Crystal; Symmetry; System; Theory; Remark; Result
AlIrFeZr; F-43m, no. 216; -; r²SCAN; -; "rms vibrational amplitude of zirconium along a single axis at T = 0 K 0.031 angstrom; rms vibrational amplitude of iron along a single axis at T = 0 K 0.039 angstrom; rms vibrational amplitude of iridium along a single axis at T = 0 K 0.027 angstrom; rms vibrational amplitude of aluminum along a single axis at T = 0 K 0.047 angstrom"
Y5AlS4; I4/m; -; r²SCAN; -; Fermi-level density of states 0.30 per eV per atom
Zr2As; I4/mmm; +2% uniaxial strain along [001], other dimensions held; PET-OMAD-S (machine-learned potential); without LO-TO splitting; maximum zone-center phonon frequency (no LO-TO splitting) 279 1/cm
ordered Mg0.5Hg0.5Se (10-10); P3m1, no. 156; outermost layer MgSe, subsurface HgSe, from the bulk band edges; r²SCAN+rVV10; -; surface ionization potential (IP) 5.7 eV
CoMgBiO5; P21/c, no. 14; -; r²SCAN+U shifted to the HSE06 gap; -; "static refractive index n(0) 2.16; high-frequency dielectric constant ε∞ 4.65; index of refraction at 589 nm 2.33; birefringence Δn at long wavelengths 0.254; Δn at 589 nm 0.326; direct optical absorption onset E_onset at 1 μm⁻¹ 2.58 eV"
BiInNi; P63mc, no. 186; -; PET-OMat-S (machine-learned potential); -; softest optical mode frequency at q = 0 (negative if unstable) 49.71 1/cm
WZrGe (001); Pnma, no. 62; film 12.4 angstroms in thickness; GGA-PBEsol; -; vacuum work function 4.3 eV
SnInAg6; P-6m2, no. 187; -; MACE-MPA-0 (machine-learned potential); -; softest optical mode frequency at q = 0 (negative if unstable) 54.29 1/cm
Ca2AgAu3Ga4; P-4m2; -; r²SCAN; -; "reflectance trough wavelength 720 nm; reflectance R(λ_dip) 65 %"
ordered Si0.4Ge0.6; R-3m, no. 166; -; r²SCAN; -; heat of formation 0.0 eV/atom
R-3m MgB9N(0001) on R-3c LaAlO3(0001); -; -; r²SCAN+rVV10 with HSE06 band edges; -; "VBO (MgB9N − LaAlO3) 2.49 eV; CBO (MgB9N − LaAlO3) -0.40 eV"
Cu2MgSnS4; I-42m; Sn vacancy; HSE06; -; "transition level ε(-1/-2) measured from the VBM 1.20 eV; transition level ε(-1/-2) measured down from the CBM 0.28 eV"